Calculated properties

## full-Heusler Fe2NbGa (space group Fm-3m)
r²SCAN results
net moment: 0.00 μB/formula unit